Computed values

WRuIr₂O₈ (space group Cmm2) / r²SCAN+rVV10 / N(E) within ~0.4 eV of E_F 0.457 states/eV per atom